- Zr4CN (No. 109): r2SCAN total spin moment per formula unit 0.00 μB
- TlCrCl3 (Pnma): r2SCAN+rVV10 total spin moment 0.00 μB per formula unit
- yttrium oxybromide (YOBr) (No. 129): r2SCAN total magnetic moment 0.00 μB per formula unit
- SrYO2 (P21/m): r2SCAN (remark: the magnetic order is undecided) total spin moment per formula unit 0.02 μB
- Zn3TeS2 (No. 144): r2SCAN+rVV10 total magnetic moment 0.00 μB per formula unit
- AgSbP2Se6 (No. 4): r2SCAN magnetic moment 0.00 μB/formula unit
- ScSiTe (P-3m1): r2SCAN magnetic moment 0.00 μB/formula unit
- KTlSe (No. 216): HSE06 net magnetic moment per f.u. 0.00 Bohr magnetons